| Formula | Space group | Theory | Result |
|---|---|---|---|
| CeGaSn2Cl8 | P-1 | HSE06 hybrid DFT | maximum magnitude of the atomic-sphere moment μ(Ce) 0.98 μB |
| ilmenite-type MnSnO3 | R-3 | HSE06 hybrid DFT | maximum magnitude of the atomic-sphere moment μ(Mn) 4.22 μB |
| Ca2Fe2Si5O14(OH) | P-1 | HSE06 hybrid DFT | maximum magnitude of the atomic-sphere moment μ(Fe) 4.05 μB; maximum magnitude of the atomic-sphere moment μ(O) 0.10 μB |
| ZnIrF6 | R-3 | HSE06 hybrid DFT | maximum magnitude of the atomic-sphere moment μ(Ir) 0.55 μB |